Calculated properties

Within LDA, VNO2Cl6 (Cmmm) is found to have a calculated direct band gap of 0.501 eV. Bi2ZnZrO6 (Pc) was studied in r2SCAN+rVV10, where its volumetric mass density equals 7.62 g cm⁻³, its decomposition energy (negative if stable) equals 111 meV atom⁻¹ and its cohesion energy equals 5.02 eV/atom.